Computed values

PET-MAD-S 1.6 (machine-learned potential) gives V4AuSiC2 [P-6m2, no. 187] a volume of the unit cell (Z = 1) of 93.95 Å³ and a volume per atom of 11.74 Å³.
rev-vdW-DF2 predicts that zinc carbodiimide [I-42d, no. 122] has a volume of the unit cell of 428.2 Å³ and a number of formula units Z of 8.
r²SCAN predicts that MgH2CdO2Cl2 [P3m1] has a volume of the unit cell of 112.5 Å³, a number of formula units Z of 1 and a volume per atom of 14.07 Å³.
GGA-PBE predicts that NaO [P-62m] has a volume of the unit cell (12 atoms) of 153.9 Å³ and a volume per atom of 12.83 Å³.
r²SCAN predicts that Hf3Zr2ScCoBi2 [Ama2, no. 40] has a volume of the unit cell (36 atoms) of 778.2 Å³ and a volume per atom of 21.62 Å³.
MEAM (force field) predicts that NiPt [R-3m, no. 166] has a volume of the unit cell (hexagonal axes) of 79.17 Å³ and a number of formula units Z of 3.
GGA-PBEsol predicts that Ir2RhS8 [P-1, no. 2] has a volume of the unit cell (11 atoms) of 177.8 Å³.
r2SCAN+rVV10 predicts that NaH2P3O6F6 [Cmc2_1, no. 36] has a volume of the unit cell of 1037 Å³ and a number of atoms in the cell of 72.
r2SCAN+U gives MgZn2V3O8 [C2/m, no. 12] a volume of the unit cell of 293.4 Å³ and a number of formula units Z of 2.
AM05 gives Li2HfMoO6 [R3, no. 146] a volume of the unit cell (hexagonal axes) of 338.8 Å³ and a number of formula units Z of 3.
GGA-PBE predicts that InGa2PSb2 [P3m1, no. 156] has a volume of the unit cell (Z = 1) of 173.6 Å³.
r²SCAN gives HfPb [Cmcm] (remark: doubtful) a volume of the unit cell (8 atoms) of 195.3 Å³ and a volume per atom of 24.41 Å³.
GGA-PBEsol predicts that Na2HgS2 [I4/mmm, no. 139] has a volume of the unit cell of 256.4 Å³ and a number of atoms in the cell of 10.
PET-OMAD-S (machine-learned potential) predicts that RbSr3ZnPAs2 [Pmm2, no. 25] has a volume of the unit cell (8 atoms) of 270.1 Å³.
r²SCAN predicts that CuTaS3 [Pnma, no. 62] has a volume of the unit cell of 398.2 Å³ and a number of formula units Z of 4.
LDA predicts that hexagonal tricobalt nitride has a volume of the unit cell of 72.15 Å³ and a number of formula units Z of 2.